We ran r²SCAN+U on CaNi2O4 (#2) and found that its elastic tensor component C11 is 241 GPa, its elastic tensor component C12 is 68.2 GPa, its elastic tensor component C13 is 57.3 GPa, its elastic tensor component C22 is 261 GPa, its elastic tensor component C23 is 77.8 GPa and its elastic tensor component C33 is 218 GPa.